- orthorhombic Ti4SiC2 (#63): PBEsol+DMFT electronic heat capacity coefficient γ 8.582 mJ/(mol K²)